Calculated properties

strontium selenate (SrSeO$_{4}$) (space group No. 14) by GLLB-SC → computed E$_{g}$,dir − E$_{g}$ (GLLB-SC) 0.02 eV